First-principles data

According to HSE06 with spin–orbit coupling, negative charge carriers (e⁻) in CoAuS2 (P63/mmc, No. 194) has an absolute Seebeck coefficient S(T = 900 K) at doping level N = 1e+18 cm⁻³ of -750 uV/K, an absolute Seebeck coefficient S(T = 900 K) at doping level N = 1e+19 cm⁻³ of -574 uV/K, an absolute Seebeck coefficient S(T = 900 K) at doping level N = 1e+20 cm⁻³ of -377 uV/K and an absolute Seebeck coefficient S(T = 900 K) at doping level N = 1e+21 cm⁻³ of -186 uV/K.
According to HSE06 with spin–orbit coupling, negative charge carriers (e⁻) in BaBeSiO4 (Cm, No. 8) has an absolute Seebeck coefficient S(T = 900 K) at doping level N = 1e+18 cm⁻³ of -546 uV/K, an absolute Seebeck coefficient S(T = 900 K) at doping level N = 1e+19 cm⁻³ of -349 uV/K and an absolute Seebeck coefficient S(T = 900 K) at doping level N = 1e+20 cm⁻³ of -165 uV/K.
According to r²SCAN with spin–orbit coupling, negative charge carriers (e⁻) in orthorhombic inverse perovskite Ca3GeO (Pnma, No. 62) (remark: The undoped crystal's own electrons and holes change the coefficient by 10 μV/K or more up to 10¹⁸ per cm³ at 600 K and up to 10¹⁹ at 900 K, and the second set's often at heavier doping and lower temperature too. Those values hang on the gap, and on giving electrons and holes the same relaxation time. r2SCAN usually makes a gap too narrow. HSE06 gives these bands a gap of 0.65 eV) has an absolute Seebeck coefficient S(T = 900 K) at doping level N = 1e+18 cm⁻³ of -25 uV/K, an absolute Seebeck coefficient S(T = 900 K) at doping level N = 1e+19 cm⁻³ of -258 uV/K, an absolute Seebeck coefficient S(T = 900 K) at doping level N = 1e+20 cm⁻³ of -166 uV/K and an absolute Seebeck coefficient S(T = 900 K) at doping level N = 1e+21 cm⁻³ of -62 uV/K.
At the r²SCAN with spin–orbit coupling level, negative charge carriers (e⁻) in BeZnGe2As4 (I-4, No. 82) (remark: The undoped crystal's own electrons and holes change the coefficient by 10 μV/K or more up to 10¹⁸ per cm³ at 900 K, and the second set's often at heavier doping and lower temperature too. Those values hang on the gap, and on giving electrons and holes the same relaxation time. r2SCAN usually makes a gap too narrow. HSE06 gives these bands a gap of 1.20 eV) shows an absolute Seebeck coefficient S(T = 900 K) at doping level N = 1e+18 cm⁻³ of -501 uV/K, an absolute Seebeck coefficient S(T = 900 K) at doping level N = 1e+19 cm⁻³ of -414 uV/K, an absolute Seebeck coefficient S(T = 900 K) at doping level N = 1e+20 cm⁻³ of -246 uV/K and an absolute Seebeck coefficient S(T = 900 K) at doping level N = 1e+21 cm⁻³ of -130 uV/K.
At the HSE06 with spin–orbit coupling level, negative charge carriers (e⁻) in sodalite-type Sr4Al6O12(SO4) (I-43m, No. 217) shows an absolute Seebeck coefficient S(T = 900 K) at doping level N = 1e+18 cm⁻³ of -548 uV/K, an absolute Seebeck coefficient S(T = 900 K) at doping level N = 1e+19 cm⁻³ of -351 uV/K and an absolute Seebeck coefficient S(T = 900 K) at doping level N = 1e+20 cm⁻³ of -166 uV/K.
At the r²SCAN with spin–orbit coupling level, electrons in Sc6TeO12 (R-3) shows an absolute Seebeck coefficient S(T = 900 K) at doping level N = 1e+18 cm⁻³ of -754 uV/K, an absolute Seebeck coefficient S(T = 900 K) at doping level N = 1e+19 cm⁻³ of -556 uV/K, an absolute Seebeck coefficient S(T = 900 K) at doping level N = 1e+20 cm⁻³ of -357 uV/K and an absolute Seebeck coefficient S(T = 900 K) at doping level N = 1e+21 cm⁻³ of -159 uV/K.
At the r²SCAN with spin–orbit coupling level, negative charge carriers (e⁻) in PbC4NH5S2 (P-1, No. 2) shows an absolute Seebeck coefficient S(T = 900 K) at doping level N = 1e+18 cm⁻³ of -740 uV/K, an absolute Seebeck coefficient S(T = 900 K) at doping level N = 1e+19 cm⁻³ of -542 uV/K, an absolute Seebeck coefficient S(T = 900 K) at doping level N = 1e+20 cm⁻³ of -343 uV/K and an absolute Seebeck coefficient S(T = 900 K) at doping level N = 1e+21 cm⁻³ of -141 uV/K.
At the r²SCAN with spin–orbit coupling level, negative charge carriers (e⁻) in ScI3 (R-3, No. 148) shows an absolute Seebeck coefficient S(T = 900 K) at doping level N = 1e+18 cm⁻³ of -816 uV/K, an absolute Seebeck coefficient S(T = 900 K) at doping level N = 1e+19 cm⁻³ of -618 uV/K, an absolute Seebeck coefficient S(T = 900 K) at doping level N = 1e+20 cm⁻³ of -419 uV/K and an absolute Seebeck coefficient S(T = 900 K) at doping level N = 1e+21 cm⁻³ of -219 uV/K.
According to HSE06 with spin–orbit coupling, p-type transport in Ag2HgSiTe3Se (Cm, No. 8) has an absolute Seebeck coefficient S(T = 900 K) at doping level N = 1e+18 cm⁻³ of 502 uV/K, an absolute Seebeck coefficient S(T = 900 K) at doping level N = 1e+19 cm⁻³ of 398 uV/K, an absolute Seebeck coefficient S(T = 900 K) at doping level N = 1e+20 cm⁻³ of 227 uV/K and an absolute Seebeck coefficient S(T = 900 K) at doping level N = 1e+21 cm⁻³ of 108 uV/K.
According to HSE06 with spin–orbit coupling, negative charge carriers (e⁻) in elpasolite Cs2NaYF6 has an absolute Seebeck coefficient S(T = 900 K) at doping level N = 1e+18 cm⁻³ of -536 uV/K, an absolute Seebeck coefficient S(T = 900 K) at doping level N = 1e+19 cm⁻³ of -339 uV/K and an absolute Seebeck coefficient S(T = 900 K) at doping level N = 1e+20 cm⁻³ of -157 uV/K.
According to HSE06 with spin–orbit coupling, negative charge carriers (e⁻) in Cu3Mg2SbO6 (R-3c, No. 167) has an absolute Seebeck coefficient S(T = 900 K) at doping level N = 1e+18 cm⁻³ of -575 uV/K, an absolute Seebeck coefficient S(T = 900 K) at doping level N = 1e+19 cm⁻³ of -378 uV/K and an absolute Seebeck coefficient S(T = 900 K) at doping level N = 1e+20 cm⁻³ of -190 uV/K.
According to r²SCAN with spin–orbit coupling, electrons in ZnSiAsP (I212121) has an absolute Seebeck coefficient S(T = 900 K) at doping level N = 1e+18 cm⁻³ of -623 uV/K, an absolute Seebeck coefficient S(T = 900 K) at doping level N = 1e+19 cm⁻³ of -426 uV/K, an absolute Seebeck coefficient S(T = 900 K) at doping level N = 1e+20 cm⁻³ of -238 uV/K and an absolute Seebeck coefficient S(T = 900 K) at doping level N = 1e+21 cm⁻³ of -99 uV/K.
According to HSE06 with spin–orbit coupling, negative charge carriers (e⁻) in TlPt2S3 (P-3m1, No. 164) has an absolute Seebeck coefficient S(T = 900 K) at doping level N = 1e+18 cm⁻³ of -719 uV/K, an absolute Seebeck coefficient S(T = 900 K) at doping level N = 1e+19 cm⁻³ of -522 uV/K, an absolute Seebeck coefficient S(T = 900 K) at doping level N = 1e+20 cm⁻³ of -325 uV/K and an absolute Seebeck coefficient S(T = 900 K) at doping level N = 1e+21 cm⁻³ of -134 uV/K.
According to HSE06 with spin–orbit coupling, negative charge carriers (e⁻) in Ca3SiO5 (P63mc, No. 186) has an absolute Seebeck coefficient S(T = 900 K) at doping level N = 1e+18 cm⁻³ of -545 uV/K, an absolute Seebeck coefficient S(T = 900 K) at doping level N = 1e+19 cm⁻³ of -348 uV/K and an absolute Seebeck coefficient S(T = 900 K) at doping level N = 1e+20 cm⁻³ of -165 uV/K.
At the r²SCAN with spin–orbit coupling level, electrons in Ca2SnO4 (Pbam) shows an absolute Seebeck coefficient S(T = 900 K) at doping level N = 1e+18 cm⁻³ of -518 uV/K, an absolute Seebeck coefficient S(T = 900 K) at doping level N = 1e+19 cm⁻³ of -322 uV/K and an absolute Seebeck coefficient S(T = 900 K) at doping level N = 1e+20 cm⁻³ of -144 uV/K.
At the r²SCAN with spin–orbit coupling level, negative charge carriers (e⁻) in elpasolite Cs2KYF6 shows an absolute Seebeck coefficient S(T = 900 K) at doping level N = 1e+18 cm⁻³ of -543 uV/K, an absolute Seebeck coefficient S(T = 900 K) at doping level N = 1e+19 cm⁻³ of -346 uV/K and an absolute Seebeck coefficient S(T = 900 K) at doping level N = 1e+20 cm⁻³ of -162 uV/K.
At the HSE06 with spin–orbit coupling level, negative charge carriers (e⁻) in ordered In0.5Ga1.5O3 (P-1, No. 2) shows an absolute Seebeck coefficient S(T = 900 K) at doping level N = 1e+18 cm⁻³ of -465 uV/K, an absolute Seebeck coefficient S(T = 900 K) at doping level N = 1e+19 cm⁻³ of -271 uV/K and an absolute Seebeck coefficient S(T = 900 K) at doping level N = 1e+20 cm⁻³ of -106 uV/K.
According to HSE06 with spin–orbit coupling, electrons in CoGeS (P21/c) has an absolute Seebeck coefficient S(T = 900 K) at doping level N = 1e+18 cm⁻³ of 130 uV/K, an absolute Seebeck coefficient S(T = 900 K) at doping level N = 1e+19 cm⁻³ of 87 uV/K, an absolute Seebeck coefficient S(T = 900 K) at doping level N = 1e+20 cm⁻³ of -237 uV/K and an absolute Seebeck coefficient S(T = 900 K) at doping level N = 1e+21 cm⁻³ of -193 uV/K.
According to r²SCAN with spin–orbit coupling, negative charge carriers (e⁻) in LaSnSbO6 (P312, No. 149) has an absolute Seebeck coefficient S(T = 900 K) at doping level N = 1e+18 cm⁻³ of -540 uV/K, an absolute Seebeck coefficient S(T = 900 K) at doping level N = 1e+19 cm⁻³ of -344 uV/K and an absolute Seebeck coefficient S(T = 900 K) at doping level N = 1e+20 cm⁻³ of -161 uV/K.
According to r²SCAN with spin–orbit coupling, p-type transport in SrCaAgBi (F-43m, No. 216) (remark: The undoped crystal's own electrons and holes change the coefficient by 10 μV/K or more up to 10¹⁹ per cm³ at 300 K, up to 10²⁰ at 600 K and up to 10²⁰ at 900 K, and the second set's often at heavier doping and lower temperature too. Those values, of which some even have their sign reversed, hang on the gap, and on giving electrons and holes the same relaxation time. r2SCAN usually makes a gap too narrow. HSE06 gives these bands a gap of 0.05 eV) has an absolute Seebeck coefficient S(T = 900 K) at doping level N = 1e+18 cm⁻³ of -29 uV/K, an absolute Seebeck coefficient S(T = 900 K) at doping level N = 1e+19 cm⁻³ of -21 uV/K, an absolute Seebeck coefficient S(T = 900 K) at doping level N = 1e+20 cm⁻³ of 48 uV/K and an absolute Seebeck coefficient S(T = 900 K) at doping level N = 1e+21 cm⁻³ of 89 uV/K.
According to HSE06, holes in HoIrSi3 (I4mm) has an absolute Seebeck coefficient S(T = 900 K) at doping level N = 1e+18 cm⁻³ of 4 uV/K, an absolute Seebeck coefficient S(T = 900 K) at doping level N = 1e+19 cm⁻³ of 4 uV/K, an absolute Seebeck coefficient S(T = 900 K) at doping level N = 1e+20 cm⁻³ of 4 uV/K and an absolute Seebeck coefficient S(T = 900 K) at doping level N = 1e+21 cm⁻³ of 3 uV/K.
According to HSE06 with spin–orbit coupling, p-type transport in Sr2Ca2BiSbO (I4mm, No. 107) has an absolute Seebeck coefficient S(T = 900 K) at doping level N = 1e+18 cm⁻³ of 527 uV/K, an absolute Seebeck coefficient S(T = 900 K) at doping level N = 1e+19 cm⁻³ of 351 uV/K, an absolute Seebeck coefficient S(T = 900 K) at doping level N = 1e+20 cm⁻³ of 170 uV/K and an absolute Seebeck coefficient S(T = 900 K) at doping level N = 1e+21 cm⁻³ of 49 uV/K.
At the HSE06 with spin–orbit coupling level, negative charge carriers (e⁻) in LaYO2Se (P21/m, No. 11) shows an absolute Seebeck coefficient S(T = 900 K) at doping level N = 1e+18 cm⁻³ of -690 uV/K, an absolute Seebeck coefficient S(T = 900 K) at doping level N = 1e+19 cm⁻³ of -492 uV/K, an absolute Seebeck coefficient S(T = 900 K) at doping level N = 1e+20 cm⁻³ of -298 uV/K and an absolute Seebeck coefficient S(T = 900 K) at doping level N = 1e+21 cm⁻³ of -132 uV/K.
According to HSE06 with spin–orbit coupling, holes in Ca2LaAgSe4 (P2/m) has an absolute Seebeck coefficient S(T = 900 K) at doping level N = 1e+18 cm⁻³ of 762 uV/K, an absolute Seebeck coefficient S(T = 900 K) at doping level N = 1e+19 cm⁻³ of 564 uV/K, an absolute Seebeck coefficient S(T = 900 K) at doping level N = 1e+20 cm⁻³ of 367 uV/K and an absolute Seebeck coefficient S(T = 900 K) at doping level N = 1e+21 cm⁻³ of 178 uV/K.
At the r²SCAN with spin–orbit coupling level, negative charge carriers (e⁻) in Na2CuAs (Cmcm, No. 63) (remark: The undoped crystal's own electrons and holes change the coefficient by 10 μV/K or more up to 10¹⁸ per cm³ at 900 K, and the second set's often at heavier doping and lower temperature too. Those values hang on the gap, and on giving electrons and holes the same relaxation time. r2SCAN usually makes a gap too narrow. HSE06 gives these bands a gap of 1.27 eV) shows an absolute Seebeck coefficient S(T = 900 K) at doping level N = 1e+18 cm⁻³ of -479 uV/K, an absolute Seebeck coefficient S(T = 900 K) at doping level N = 1e+19 cm⁻³ of -419 uV/K, an absolute Seebeck coefficient S(T = 900 K) at doping level N = 1e+20 cm⁻³ of -237 uV/K and an absolute Seebeck coefficient S(T = 900 K) at doping level N = 1e+21 cm⁻³ of -92 uV/K.
According to r²SCAN with spin–orbit coupling, p-type transport in Y2O2(O2) (C2/m, No. 12) has an absolute Seebeck coefficient S(T = 900 K) at doping level N = 1e+18 cm⁻³ of 851 uV/K, an absolute Seebeck coefficient S(T = 900 K) at doping level N = 1e+19 cm⁻³ of 653 uV/K, an absolute Seebeck coefficient S(T = 900 K) at doping level N = 1e+20 cm⁻³ of 455 uV/K and an absolute Seebeck coefficient S(T = 900 K) at doping level N = 1e+21 cm⁻³ of 259 uV/K.
At the r²SCAN with spin–orbit coupling level, negative charge carriers (e⁻) in MgGeO3 (P21/m, No. 11) shows an absolute Seebeck coefficient S(T = 900 K) at doping level N = 1e+18 cm⁻³ of -518 uV/K, an absolute Seebeck coefficient S(T = 900 K) at doping level N = 1e+19 cm⁻³ of -322 uV/K and an absolute Seebeck coefficient S(T = 900 K) at doping level N = 1e+20 cm⁻³ of -144 uV/K.
According to r²SCAN with spin–orbit coupling, electrons in BiO2 (C2/c) has an absolute Seebeck coefficient S(T = 900 K) at doping level N = 1e+18 cm⁻³ of -673 uV/K, an absolute Seebeck coefficient S(T = 900 K) at doping level N = 1e+19 cm⁻³ of -475 uV/K, an absolute Seebeck coefficient S(T = 900 K) at doping level N = 1e+20 cm⁻³ of -280 uV/K and an absolute Seebeck coefficient S(T = 900 K) at doping level N = 1e+21 cm⁻³ of -104 uV/K.
According to r²SCAN with spin–orbit coupling, negative charge carriers (e⁻) in MgScO(BO3) (Pnma, No. 62) has an absolute Seebeck coefficient S(T = 900 K) at doping level N = 1e+18 cm⁻³ of -757 uV/K, an absolute Seebeck coefficient S(T = 900 K) at doping level N = 1e+19 cm⁻³ of -558 uV/K, an absolute Seebeck coefficient S(T = 900 K) at doping level N = 1e+20 cm⁻³ of -360 uV/K and an absolute Seebeck coefficient S(T = 900 K) at doping level N = 1e+21 cm⁻³ of -164 uV/K.
According to HSE06 with spin–orbit coupling, p-type transport in Na2Zn2Si2O7 (Ama2, No. 40) has an absolute Seebeck coefficient S(T = 900 K) at doping level N = 1e+18 cm⁻³ of 835 uV/K, an absolute Seebeck coefficient S(T = 900 K) at doping level N = 1e+19 cm⁻³ of 637 uV/K, an absolute Seebeck coefficient S(T = 900 K) at doping level N = 1e+20 cm⁻³ of 438 uV/K and an absolute Seebeck coefficient S(T = 900 K) at doping level N = 1e+21 cm⁻³ of 239 uV/K.
According to HSE06 with spin–orbit coupling, electrons in SrLu2O4 (Pnma) has an absolute Seebeck coefficient S(T = 900 K) at doping level N = 1e+18 cm⁻³ of -595 uV/K, an absolute Seebeck coefficient S(T = 900 K) at doping level N = 1e+19 cm⁻³ of -398 uV/K, an absolute Seebeck coefficient S(T = 900 K) at doping level N = 1e+20 cm⁻³ of -208 uV/K and an absolute Seebeck coefficient S(T = 900 K) at doping level N = 1e+21 cm⁻³ of -63 uV/K.
According to HSE06 with spin–orbit coupling, p-type transport in MgZn2N2 (P-3m1, No. 164) has an absolute Seebeck coefficient S(T = 900 K) at doping level N = 1e+18 cm⁻³ of 738 uV/K, an absolute Seebeck coefficient S(T = 900 K) at doping level N = 1e+19 cm⁻³ of 540 uV/K, an absolute Seebeck coefficient S(T = 900 K) at doping level N = 1e+20 cm⁻³ of 344 uV/K and an absolute Seebeck coefficient S(T = 900 K) at doping level N = 1e+21 cm⁻³ of 170 uV/K.